{"compound": "ScNiGe2", "space_group": "R-3m, rhombohedral", "method": "r²SCAN", "formation energy [eV per atom]": -0.57}
{"compound": "scheelite-type TbCrO4", "method": "r2SCAN+U", "field gradient Vzz (Cr) [×10²¹ V/m²]": -4.54, "field gradient's asymmetry (Cr)": 0.00, "quadrupole coupling size (Cr) [MHz]": 16.5, "highest NQR line (Cr) [MHz]": 8.24, "field gradient Vzz (O) [×10²¹ V/m²]": 5.20, "field gradient's asymmetry (O)": 0.70}